DFT results

B₃N₂P (space group I4̄m2, #119), biaxial ε_∥ = -0.75%, (110) plane / PBEsol / V/N: 8 Å³ per atom
Mg₃₀CoTiO₃₂ (space group P4/mmm, #123) / HSE06 / computed band-gap energy: 2.4 eV
Rb2TlPbF6 (space group C2) / r2SCAN / magnitude of the Tl spin magnetic moment with spin-orbit coupling: 0.18 Bohr magnetons
Sc₃Hf₃Hg₂PbB₈N (space group P31m, #157) / r2SCAN / E_compound − E_competing phases: 73 meV per atom / atomization energy per atom: 5.88 eV per atom / N(E_F): 0.24 per eV per atom
HfAsP (space group P4/nmm, #129) / PBEsol / lowest q = 0 optical phonon frequency ν_opt (minus sign if imaginary): 61.56 1/cm / phonon-limited in-plane resistivity ρ_ab at 300 K: 25.35 μΩ cm / ρ_ph(300 K) along c: 118.5 μΩ cm / EPC constant λ: 0.631 / electron mean free path at 300 K: 4.473 nm
MnZr₃N₅ (space group C2/m, #12) / r2SCAN / density: 5.53 g/cc / E_compound − E_competing phases: 63 meV per atom / atomization energy per atom: 6.39 eV per atom
Ni₉AlSn₂ (space group P4/mmm, #123) / r2SCAN / plasma frequency ω_p: 1.90 eV / root-mean-square Fermi velocity: 1.85 ×10⁵ m/s / ρ·λ: 29.6 ×10⁻¹⁶ Ω m² / minimum plasma frequency: 1.45 eV / maximum Drude plasma frequency: 2.09 eV / ρλ along the most favorable axis: 24.3 ×10⁻¹⁶ Ω m²
Sc₆TeSe₃S₂ (space group C2/m, #12) / r2SCAN / ε″ (interband, 0.5 eV): 58 / ε″ (interband, 0.75 eV): 36 / ε″ (interband, 1 eV): 24 / ε″ (interband, 1.25 eV): 16 / ε″ (interband, 1.5 eV): 12 / ε″ (interband, 2 eV): 5.3
BaCa2Y6O12 (space group P-6) / r2SCAN / C11: 205 GPa / C12: 73.4 GPa / C13: 78.5 GPa / C33: 285 GPa / C44: 56.1 GPa
WGe(201) surface (space group P2₁3, #198) / r2SCAN / WF: 4.5 eV
Rb₃KTl₂Br₆ (space group C2/m, #12) / r2SCAN+rVV10 / average electron effective mass: 0.59 m₀
Cd₄Te₃Se (space group Pmm2, #25) / r2SCAN+rVV10 and r2SCAN / C44: 19.6 GPa / C55: 19.6 GPa / C66: 8.1 GPa